Simulation summary

DFT (r2SCAN) predicts that tetragonal In3PdCa4 in P4/mmm has an intensity reflection coefficient at 450 nm of 47 %, an intensity reflection coefficient at 550 nm of 60 %, an intensity reflection coefficient at 633 nm of 69 % and an intensity reflection coefficient at 650 nm of 69 %.
hybrid DFT (HSE06) predicts that rhombohedral Pt2Ba3O9 in R-3c has a computed energy gap for one spin direction of 3.96 eV.
DFT (r2SCAN) predicts that trigonal Ga2InNi2 in P-3m1 has a shear modulus of elasticity of 54.8 GPa, an elastic modulus of 144 GPa, a Poisson's ratio σ of 0.31, a crystallographic density Dx of 8.17 g/cm3, a bulk modulus −V(∂P/∂V) of 125 GPa and an A^U of 0.37.
PET-OMat-S (machine-learned potential) gives tetragonal GaZnNi in P42/mmc a volume per atom of 15.3 Å3/atom.
DFT (r2SCAN) predicts that ScZr2Au3 in Cmmm has a C44 of 31.1 GPa, a C55 of 31.5 GPa and a C66 of 22.9 GPa.
derived from a search for surface states (r²SCAN) gives cubic silver(I) molybdate (remark: may differ on a face or cut of like energy) a surface band gap as a percentage of the bulk gap at the semi-local level of 96 %.
DFT (r2SCAN) gives tetragonal Co2SmB2 in I4/mmm a mean Bader charge on samarium atoms of 1.61 e, a mean Bader charge on cobalt atoms of -0.19 e and a mean Bader charge on boron atoms of -0.62 e.
DFT (r2SCAN) gives trigonal KGeO6I in P312 an E_form of -1.18 eV atom⁻¹.
DFT (r2SCAN) gives monoclinic RaTeO3 in P21/m a hull distance of 0.0 meV per atom, a cohesion energy of 4.50 eV atom⁻¹, a crystallographic density Dx of 6.65 g/cm3 and a formation enthalpy with spin-orbit coupling of -2.036 eV atom⁻¹.
r²SCAN+rVV10 predicts that orthorhombic calcium antimonide in Pnma has an average electron effective mass of 1.30 m_0.
DFT (r2SCAN) gives Y2Ni3Ge4 in Cmce a mean Bader charge on yttrium atoms of 1.61 e, a mean Bader charge on nickel atoms of -0.36 e and a mean Bader charge on germanium atoms of -0.53 e.
DFT (r2SCAN) gives orthorhombic Sc2SiS in Cmcm an energy below which phonons contribute half of the electrical resistivity at 77 K of 20 meV.
hybrid DFT (HSE06) gives V_Si in wurtzite-stannite MgCu2SiSe4 (remark: further charges may be stable) a (2-/3-) defect level above the top of the valence band of 1.67 eV, a (2-/3-) defect level below the bottom of the conduction band of 0.50 eV, a (3-/4-) defect level above the top of the valence band of 2.11 eV and a (3-/4-) defect level below the bottom of the conduction band of 0.07 eV.
hybrid DFT (HSE06) gives monoclinic VBiO3 in P21/c a maximum absolute site-projected moment within V spheres of 1.54 μB.
r²SCAN with HSE06 band edges gives N vacancy in Mg2VN3 in Cmc21 (site 8b at 0.15 0.18 0.58) (remark: further charges may be stable) a (2+/+) defect level above the top of the valence band of 0.99 eV, a (2+/+) defect level below the bottom of the conduction band of 2.07 eV, a (+/0) defect level above the top of the valence band of 2.32 eV and a (+/0) defect level below the bottom of the conduction band of 0.74 eV.
r²SCAN+U gives triclinic V6O7F5 in P1 a hull distance of 28 meV per atom and a crystallographic density Dx of 4.39 g/cm3.